{"formula": "Ni(C2H8N2)(C2O4)", "sg": "C2/m", "xc": "r²SCAN+rVV10", "energy above hull [meV/atom]": 88, "cohesive energy [eV/atom]": 4.60, "density [g/cm³]": 2.19}
{"formula": "Sr2OClF", "sg": "C2/m, #12", "xc": "r²SCAN", "energy above hull [meV/atom]": 76, "cohesive energy [eV/atom]": 5.00, "density [g/cm³]": 3.67}
{"formula": "Ti6Al2N", "sg": "I4/mmm, #139", "xc": "r²SCAN", "magnetisation [T]": 0.065, "spin polarisation at Fermi level [%]": -48}
{"formula": "MgHg2Se2S", "sg": "Cmc2_1, #36", "xc": "r²SCAN+rVV10", "non-polar reference's energy above the crystal [meV/atom]": 114}